Computed values

Calculations on Si₅C₃ (R3m) (+2% uniaxial strain along [0001], other dimensions held) with Tersoff (force field) (remark: without LO-TO splitting) yield a highest zone-center phonon frequency of 1134 cm⁻¹.
Calculations on ZnCo₂Se₄ (Fd3̄m) with DFT-r2SCAN (remark: without LO-TO splitting) yield a highest zone-center phonon frequency of 303 cm⁻¹.
Calculations on Ag4SnP10 (R3m) with DFT-r2SCAN (remark: without LO-TO splitting) yield a highest zone-center phonon frequency of 484 cm⁻¹.
With DFT-PBEsol, we obtain for Y₂ZnAl₆ (C2/m) (remark: doubtful: it relaxed to a cell whose proportions differ from the given one's by over 8%; without LO-TO splitting) a highest zone-center phonon frequency of 340 cm⁻¹.